compound	symmetry	theory	maximum absolute site-projected moment within U spheres [μB]
barium uranium zirconium oxide (Ba2UZrO6)	C2/m	HSE06	1.66